First-principles data

r²SCAN run on tetragonal Y₂HfPt₃Si₄ (space group P-4m2) finished: L* = 76, colour parameter a* = 0.00, yellowness (b*) = 5, metric chroma C*ab = 5
HSE06 + spin-orbit coupling run on junction between In₀.₁₈₇₅Ga₀.₈₁₂₅As₀.₀₆₂₅P₀.₉₃₇₅ and In₀.₅₆₂₅Ga₀.₄₃₇₅As₀.₈₁₂₅P₀.₁₈₇₅ on GaAs(001) finished: CBO (In₀.₅₆₂₅Ga₀.₄₃₇₅As₀.₈₁₂₅P₀.₁₈₇₅ − In₀.₁₈₇₅Ga₀.₈₁₂₅As₀.₀₆₂₅P₀.₉₃₇₅) = -0.522 eV, VBO (In₀.₁₈₇₅Ga₀.₈₁₂₅As₀.₀₆₂₅P₀.₉₃₇₅ − In₀.₅₆₂₅Ga₀.₄₃₇₅As₀.₈₁₂₅P₀.₁₈₇₅) = -0.430 eV, theoretical band gap Eg of In₀.₁₈₇₅Ga₀.₈₁₂₅As₀.₀₆₂₅P₀.₉₃₇₅ = 1.84 eV, theoretical band gap Eg of In₀.₅₆₂₅Ga₀.₄₃₇₅As₀.₈₁₂₅P₀.₁₈₇₅ = 0.889 eV